Computed values

r2SCAN meta-GGA run on Ti2Al3 [No. 83] finished: unit cell volume = 158.9 Å³, number of formula units Z = 2
r2SCAN meta-GGA run on ZnMoTeO6 [No. 18] finished: unit cell volume = 238.0 Å³, number of atoms in the cell = 18, volume per atom = 13.22 Å³
r2SCAN meta-GGA run on Pd5AuSn4 [No. 71] finished: unit cell volume (Z = 2) = 386.0 Å³
GAM run on In2PSb [I-42d] finished: unit cell volume = 509.0 Å³, number of formula units Z = 4, volume per atom = 31.82 Å³